Computed values

Si2Te (Cmcm) by r²SCAN+rVV10 -> DOS at the Fermi level 0.075 per eV per atom
Ce₂LiO₂S₂ (C2/m, No. 12) by r2SCAN -> DOS at the Fermi level 0.85 per eV per atom
VNb₅Sb₂ (P4̄m2, No. 115) by r2SCAN -> DOS at the Fermi level 0.37 per eV per atom
Au₈AgCu₂ (Cmmm, No. 65) by r2SCAN -> DOS at the Fermi level 0.24 per eV per atom
GaAuPd₂ (Fmmm, No. 69) by r2SCAN -> DOS at the Fermi level 0.14 per eV per atom
YLa₄Te₇ (Cm, No. 8) by r²SCAN+rVV10 -> DOS at the Fermi level 0.17 per eV per atom
Ni₉SrP₅ (P6₃/mmc, No. 194) by r2SCAN -> DOS at the Fermi level 0.54 per eV per atom
Fe2Ga (P63/mmc) by r2SCAN -> DOS at the Fermi level 0.63 per eV per atom